{"compound": "Ru6Nb2B", "space_group": "No. 225", "method": "HSE06", "B0 [GPa]": 309}
{"compound": "steedeite (Mn2NaH2Si3BO11)", "system": "(010) surface plane, O termination above 2 O", "method": "r2SCAN+U", "Δz of surface O (positive away from the slab center) [Å]": 0.15}
{"compound": "La5InAl4", "space_group": "P4/mmm", "method": "r2SCAN", "modulus of rigidity (G) [GPa]": 28.8, "Young's modulus of elasticity [GPa]": 72.9, "Poisson's ratio (μ)": 0.26, "D_calc [g cm⁻³]": 5.37, "K [GPa]": 51.2, "universal elastic anisotropy (AU)": 2.6}
{"compound": "ZnPdO3", "space_group": "R-3", "method": "r2SCAN", "remark": "without LO-TO splitting", "highest-frequency Γ mode without LO–TO splitting [1/cm]": 642}
{"compound": "RuMgBa2O6", "space_group": "No. 225", "method": "r2SCAN", "total magnetic moment per atom [μB per atom]": 0.20}
{"compound": "cubic BaSnO3(100) with a cubic Xe(100) overlayer", "method": "r2SCAN+rVV10 with HSE06 band edges", "VBM of the film relative to the substrate [eV]": -0.905, "CBM of the film relative to the substrate [eV]": 3.48}
{"compound": "SrCdInGa2", "space_group": "I-4m2", "method": "r2SCAN", "absorption cross section per particle volume (C_abs/V) for a small sphere immersed in water, 400 to 700 nm [μm²/μm³]": 12, "absorption cross section per particle volume (C_abs/V) for a small sphere immersed in water, 700 to 1350 nm [μm²/μm³]": 6.0}
{"compound": "ZnHg2S3", "space_group": "No. 36", "method": "HSE06", "theoretical E_gap [eV]": 1.25}
{"compound": "Pb2MnB2O6", "space_group": "No. 12", "method": "r2SCAN+U", "atomic volume [Å³ per atom]": 12.3}
{"compound": "V11Gd12O36", "space_group": "No. 2", "method": "r2SCAN", "theoretical E_gap [eV]": 0.12}
{"compound": "AsSb", "space_group": "No. 186", "method": "HSE12s", "mean density of states in a window of roughly ±0.2 eV centred on EF [states/eV per atom]": 0.336, "mean carrier speed at the Fermi energy [10⁵ m/s]": 4.461}
{"compound": "rock-salt NbC", "method": "LAK", "formation enthalpy [eV/atom]": -0.56, "observed": "formation enthalpy -138.9 kJ/mol (298 K)"}